orthorhombic Al5Pt3Zr2 [Cmc21] by r2SCAN → ⟨q_Bader⟩(Zr) 1.59 e, ⟨q_Bader⟩(Pt) -3.83 e, ⟨q_Bader⟩(Al) 1.66 e
Y3Ru4Ga4 [Immm] by r2SCAN → ⟨q_Bader⟩(Y) 1.68 e, ⟨q_Bader⟩(Ru) -0.94 e, ⟨q_Bader⟩(Ga) -0.32 e
cubic CuMnPt6 [Fm-3m] by r2SCAN → ⟨q_Bader⟩(Mn) 1.13 e, ⟨q_Bader⟩(Pt) -0.27 e, ⟨q_Bader⟩(Cu) 0.51 e
orthorhombic F5FeRb2 [Pnma] by r2SCAN+U → ⟨q_Bader⟩(Rb) 0.91 e, ⟨q_Bader⟩(Fe) 2.11 e, ⟨q_Bader⟩(F) -0.79 e
Ba6Sb3P [P21/c] by r2SCAN+rVV10 → ⟨q_Bader⟩(Ba) 1.28 e, ⟨q_Bader⟩(Sb) -1.91 e, ⟨q_Bader⟩(P) -1.94 e
monoclinic Cu3Sr2Zn2 [C2/m] by r2SCAN → ⟨q_Bader⟩(Sr) 1.26 e, ⟨q_Bader⟩(Cu) -0.59 e, ⟨q_Bader⟩(Zn) -0.38 e
triclinic C5H16ClN2O4PPd [P-1] by r2SCAN+rVV10 → ⟨q_Bader⟩(Cl) -0.60 e
orthorhombic Ag5PtZn6 [Immm] by r2SCAN → ⟨q_Bader⟩(Pt) -1.03 e, ⟨q_Bader⟩(Ag) -0.25 e, ⟨q_Bader⟩(Zn) 0.38 e